Computed values

r2SCAN run on tetragonal NaRhIrAs2 (space group I-4m2) finished: cell volume = 195.6 Å³, number of atoms in the cell = 10
PBEsol run on hexagonal Na6SnS4 (space group P63mc) finished: cell volume (22 atoms) = 538.7 Å³
r2SCAN+rVV10 run on La5AsS5 (space group C2/m) finished: unit cell volume (Z = 2) = 623.7 Å³
optB88-vdW run on h-boron nitride finished: unit cell volume = 36.21 Å³, number of formula units Z = 2, volume per atom = 9.053 Å³
MACE-MPA-0 (machine-learned potential) run on tetragonal lead(II) titanate (PbTiO3) (space group P4/mbm) finished: cell volume = 125.6 Å³, number of atoms in the cell = 10
PBE+U run on cubic Mn3Bi4O6F6 (space group I-43m) finished: unit cell volume (38 atoms) = 646.4 Å³
CHGNet 0.3.0 (machine-learned potential) run on NiAs-type CrTe (space group P63/mmc) finished: conventional cell volume (4 atoms) = 92.82 Å³
PBEsol run on tetragonal LuSc2InN (space group P4/mmm) finished: volume of the unit cell (5 atoms) = 90.35 Å³
HSE06 run on tetragonal Cs2MoF5 (space group P4/mmm) (remark: not the ground state) finished: unit-cell volume (8 atoms) = 190.2 Å³, volume per atom = 23.77 Å³
SCAN+rVV10 run on hexagonal ThIn2F6 (space group P-62m) finished: unit cell volume = 151.5 Å³, number of formula units Z = 1
r2SCAN+rVV10 run on Cs2LiAuCl6 (space group C2/m) finished: volume of the unit cell (20 atoms) = 554.2 Å³, volume per atom = 27.71 Å³
PBEsol run on MgLa2O4 (space group I4/mmm) finished: volume of the unit cell = 186.2 Å³, number of formula units Z = 2